Within r2SCAN meta-GGA, Fe<sub>6</sub>RhPt (space group P4/mmm) is found to have a D(E<sub>F</sub>) of 0.51 per eV per atom. Within r2SCAN meta-GGA, Sc<sub>3</sub>Ag<sub>4</sub>Ga<sub>2</sub> (space group C2/m) is found to have a D(E<sub>F</sub>) of 0.59 per eV per atom. Within r2SCAN meta-GGA, NbNi<sub>4</sub>Al (space group C2/m) is found to have a D(E<sub>F</sub>) of 0.77 per eV per atom. Within r2SCAN meta-GGA, BaScIn (space group P4/nmm) is found to have a D(E<sub>F</sub>) of 0.049 per eV per atom. Within r2SCAN+rVV10, Y<sub>5</sub>Sb<sub>4</sub>Se (space group I4/mmm) is found to have a D(E<sub>F</sub>) of 0.22 per eV per atom. Ta<sub>12</sub>O<sub>29</sub> (space group C2/m) was studied in r2SCAN meta-GGA, where its D(E<sub>F</sub>) equals 0.22 per eV per atom. YPt<sub>2</sub>GeSi (space group P4/nmm) was studied in r2SCAN meta-GGA, where its D(E<sub>F</sub>) equals 0.49 per eV per atom. Within r2SCAN meta-GGA, Rh<sub>2</sub>NiSb (space group Pmmn) is found to have a D(E<sub>F</sub>) of 0.72 per eV per atom. ScCu2Ga (space group P63/mmc) was studied in r2SCAN meta-GGA, where its D(E<sub>F</sub>) equals 0.53 per eV per atom. Within r2SCAN meta-GGA, FeCo<sub>2</sub>Pt<sub>6</sub> (space group C2/m) is found to have a D(E<sub>F</sub>) of 0.67 per eV per atom. Within r2SCAN+rVV10, NbAsSe<sub>5</sub> (space group P2<sub>1</sub>/m) is found to have a D(E<sub>F</sub>) of 0.28 per eV per atom. Y12Cr5C15 (space group P-62m) was studied in r2SCAN meta-GGA, where its D(E<sub>F</sub>) equals 0.21 per eV per atom. Within r2SCAN meta-GGA, YSc<sub>5</sub>Ag<sub>4</sub> (space group P4/mmm) is found to have a D(E<sub>F</sub>) of 0.78 per eV per atom. BaZn<sub>2</sub>Ga<sub>3</sub> (space group P6/mmm) was studied in r2SCAN meta-GGA, where its D(E<sub>F</sub>) equals 0.36 per eV per atom. Within r2SCAN meta-GGA, Ta (space group Im-3m) is found to have a D(E<sub>F</sub>) of 1.23 per eV per atom. Within r2SCAN meta-GGA, AgAu4Zn2 (space group I4/mmm) is found to have a D(E<sub>F</sub>) of 0.30 per eV per atom. SrBi<sub>5</sub>O<sub>9</sub> (space group P1) was studied in r2SCAN+rVV10, where its D(E<sub>F</sub>) equals 0.044 per eV per atom. ScNiBN (space group P4/nmm) was studied in r2SCAN meta-GGA, where its D(E<sub>F</sub>) equals 0.36 per eV per atom. In13Sn3 (space group Amm2) was studied in r2SCAN meta-GGA, where its D(E<sub>F</sub>) equals 0.45 per eV per atom. Fe2CoSi (space group P4mm) was studied in r2SCAN meta-GGA, where its D(E<sub>F</sub>) equals 0.28 per eV per atom. Within r2SCAN meta-GGA, PdCu<sub>4</sub>Au<sub>3</sub> (space group Pmma) is found to have a D(E<sub>F</sub>) of 0.27 per eV per atom. HfCuSi (space group P4/nmm) was studied in r2SCAN meta-GGA, where its D(E<sub>F</sub>) equals 0.31 per eV per atom. Within r2SCAN meta-GGA, La3Y5S8 (space group R-3m) is found to have a D(E<sub>F</sub>) of 0.48 per eV per atom. CaYSi<sub>3</sub> (space group Cmcm) was studied in r2SCAN meta-GGA, where its D(E<sub>F</sub>) equals 0.53 per eV per atom.